compound; space group; system; theory; remark; result
RbPbAs; P63mc; -; r2SCAN+rVV10 shifted to the HSE06 gap; -; "calculated onset above band gap 0.20 eV; onset of direct absorption at 10 per μm 1.65 eV; direct absorption at 589 nm 25 per μm; efficiency of an ideal solar cell 0.5 μm thick by direct absorption 18.2 %"
Cd4Sn5GeO16; P-1; -; DFT-PBEsol; -; "calculated widest gap near the Fermi level 0.988 eV; calculated gap between filled and empty levels 0.988 eV"
Ti5Ru; P4/mmm; -; PET-OMat-S (machine-learned potential); without LO-TO splitting; highest zone-center phonon frequency 298 cm⁻¹
Y4Ir7Pb6; Im-3m; -; DFT-r2SCAN; -; volume 20.5 Å³ per atom
BiNi2BP2O10; P21/m; T/K = 600; r2SCAN+U; -; "lattice thermal conductivity (a) 2.0 W/(m K); lattice thermal conductivity (b) 1.6 W/(m K); lattice thermal conductivity (c) 2.0 W/(m K)"
KLuS2 (potassium lutetium sulfide); P-3m1; -; DFT-HSE06; -; highest zone-centre vibration of the computed cell 283.1 cm⁻¹
PdNi2Ge4; R-3m; ε_biax = +4.5% in the (0001) plane, all other strains zero; DFT-PBEsol; -; "density of states within about 0.2 eV of the Fermi level 0.386 states/eV per atom; energy relative to the unstrained cell 52.95 meV/atom; mean in-plane stress, positive in tension 11.12 GPa"
PrOI (001) on MgO (100); -; -; r2SCAN+rVV10; -; "work of separation 0.275 J/m²; shortest distance across 3.33 Å; interface dipole -0.0650 eV"
Pr2Ni5B4; C2/m; -; DFT-r2SCAN; metallic, and in good metals electrons carry most of the heat; "bulk over shear modulus 2.10; longitudinal sound speed 5.81 km/s; transverse sound speed 3.13 km/s; mean sound speed 3.50 km/s; Debye temperature 449 K; minimum lattice thermal conductivity 1.2 W/(m K)"
Sr2Mn2O5; Pbam; at 300 K; r2SCAN+U; -; "lattice thermal conductivity (a) 4.5 W/(m K); lattice thermal conductivity (b) 4.2 W/(m K); lattice thermal conductivity (c) 6.4 W/(m K)"
NbSn2S6; R-3; neutral Li interstitial defect (Li_i), calculated in a cell of 36 atoms; rVV10; -; density of states within about 0.4 eV of the Fermi level 0.281 states/eV per atom
wolframite indium niobate; -; -1% (001) biaxial strain; DFT-r2SCAN; -; "energy relative to the unstrained cell 2.436 meV/atom; mean in-plane stress, positive in tension -2.962 GPa"
rutile SnO2; P42/mnm; Pd on Sn's site, in the growth that favours it most; r2SCAN with HSE06 band edges; further charges may be stable; formation energy with Fermi level in mid gap 1.15 eV
ordered WS1.5Se0.5; Cm; nanosheet, 2 ML; rev-vdW-DF2; -; hole mass (harmonic mean over directions) 1.202 m_e
Sc6Ga2N; Fm-3m; +1% biaxial strain in the (001) plane, other dimensions held; SCAN; -; calculated band gap 0.00 eV
Cr2HfS4; C2/m; -; DFT-r2SCAN; -; bulk modulus 74 GPa
Cu2TiSe3; C2/m; -; DFT-HSE06; -; "calculated least direct gap 1.02 eV; calculated band gap with spin-orbit coupling 0.80 eV"
LaPdPt; Cmcm; -; DFT-r2SCAN; -; "plasma frequency 3.80 eV; rms Fermi velocity 6.10 ×10⁵ m/s; resistivity times mean free path 22.1 ×10⁻¹⁶ Ω m²; lowest plasma frequency 2.85 eV; highest plasma frequency 4.63 eV; resistivity times mean free path along best axis 15.6 ×10⁻¹⁶ Ω m²"
K2Si2O5 (potassium disilicate); Cc; K vacancy (V_K), at (0.16, 0.22, 0.6), Wyckoff 4a; r2SCAN with HSE06 band edges; further charges may be stable; "transition level above valence band (0/-1) 2.01 eV; transition level below conduction band (0/-1) 4.16 eV"
InSbS3; Pnma; Sn on the In site (Sn_In); r2SCAN+rVV10 with HSE06 band edges; further charges may be stable; "transition level above valence band (+1/-1) 1.83 eV; transition level below conduction band (+1/-1) 0.30 eV"
RuAl(110) on Y2O3(110) (bixbyite structure); -; -; r2SCAN+rVV10; -; spacing 2.14 Å
Fe2Co2Ni3; C2/m; -; DFT-r2SCAN; -; volume 11.1 Å³ per atom
La4RuCu; C2/c; -; DFT-r2SCAN; -; resistivity times mean free path along worst axis 40.8 ×10⁻¹⁶ Ω m²
KAgHfTe3; P21/m; -; r2SCAN+rVV10; -; "energy above hull 0.0 meV/atom; cohesive energy 3.95 eV/atom; density 6.47 g/cm³; formation energy with spin-orbit coupling -0.897 eV/atom"
MgGeP2 (magnesium germanium phosphide); I-42d; Al on the Mg site (Al_Mg), in the growth regime where the defect forms most readily; r2SCAN with HSE06 band edges; further charges may be stable; "formation energy with Fermi level at valence band top (charge +1) -0.62 eV; formation energy with Fermi level at valence band top (charge -1) 3.70 eV"
Zr2FeSi2; P4/mbm; double counting: fixed, bands: r2scan, kelvin: 600; r2SCAN+DMFT at 600 K with a fixed double counting; -; magnetic ions' share of the states at the poorer edge of the gap by DMFT, taken as 0 if there is no gap or a wide band sets it 0.00 %
Ge3I4Br2; C2/m; -; DFT-HSE06; -; calculated band gap 2.56 eV
Ba2Pd6GaAs; R-3m; -; DFT-r2SCAN; -; "states at the Fermi level per eV per atom of its element (Ba 5d) 0.066; states at the Fermi level per eV per atom of its element (Pd 4d) 0.13; states at the Fermi level per eV per atom of its element (Ga 4s) 0.001; states at the Fermi level per eV per atom of its element (Ga 4p) 0.065; states at the Fermi level per eV per atom of its element (As 4s) 0.001; states at the Fermi level per eV per atom of its element (As 4p) 0.25"
NpAsS; P4/nmm; -; PBEsol+D3(BJ); -; "density of states within about 0.2 eV of the Fermi level 1.800 states/eV per atom; spin polarisation near the Fermi level 85.13 %; largest spin moment on one atom 3.265 μB"
ordered MgS0.8Te0.2; I-4m2; -; HISS; -; volume 24.4 Å³ per atom
Nb2Ni3Si; P63/mmc; (10-10) surface, 8.3 Å film; DFT (LDA); doubtful: it includes the strain energy of another functional's geometry; surface energy 2.79 J/m²
BaMnSe2; P21/c; -; r2SCAN+rVV10; -; "elastic constant (C11) 56.5 GPa; elastic constant (C12) 33.5 GPa; elastic constant (C13) 23.9 GPa; elastic constant (C22) 52.7 GPa; elastic constant (C23) 29.5 GPa; elastic constant (C33) 59.1 GPa"